First-principles data

Crystal, Space group, Theory, Energy separation between the two highest valence bands [eV]
Dy3SbO3, C2/m, r²SCAN, 0.06